DFT results

We ran PBEsol on HSE06 bands+SOC on AlBP2 (space group R3m, no. 160) and found that its direction-averaged μe at 300 K is 459.8 cm2/V·s, its μe in the basal plane at 300 K is 392.8 cm2/V·s and its μn (⊥ stress, avg., 300 K) is 392.8 cm2/V·s.